DFT results

According to PET-OMat-S (machine-learned potential), CdHgTe4Zn2 (Cm) has a unit-cell volume (16 atoms) of 527.3 Å³ and a volume per atom of 32.96 Å³.